Simulation summary

According to r2SCAN+rVV10, Sr3Si2As4 in No. 15 (300 K) has a wavenumber below which modes carry 50% of the heat in a polycrystal with 100 nm grains of 60 cm^-1 and a wavenumber below which modes carry 90% of the heat in a polycrystal with 100 nm grains of 124 cm^-1.
At the r2SCAN+U level, Ba2YCr3O7 in No. 47 (300 K) shows a wavenumber below which modes carry 50% of the heat in a polycrystal with 100 nm grains of 108 cm^-1 and a wavenumber below which modes carry 90% of the heat in a polycrystal with 100 nm grains of 363 cm^-1.
According to r2SCAN, NaP4N7 in No. 15 (600 K) has a wavenumber below which modes carry 50% of the heat in a polycrystal with 100 nm grains of 134 cm^-1 and a wavenumber below which modes carry 90% of the heat in a polycrystal with 100 nm grains of 507 cm^-1.
According to r2SCAN+U, PrCrTeO6 in No. 163 (300 K) has a wavenumber below which modes carry 50% of the heat in a polycrystal with 100 nm grains of 87 cm^-1 and a wavenumber below which modes carry 90% of the heat in a polycrystal with 100 nm grains of 323 cm^-1.
According to r2SCAN+rVV10, TlScTe2 in No. 166 (300 K) has a wavenumber below which modes carry 50% of the heat in a polycrystal with 100 nm grains of 38 cm^-1 and a wavenumber below which modes carry 90% of the heat in a polycrystal with 100 nm grains of 188 cm^-1.